r2SCAN with independent particles and G0W0's gap, at 633 nm run on CaTi2SnO6 (Pmn21, no. 31), gap: G0W0, wavelength: 633, thickness: 500 finished: real part of the refractive index at 633 nm (provided the direct gap exceeds the photon energy) = 2.41, birefringence at 633 nm (if below the direct band gap) = 0.155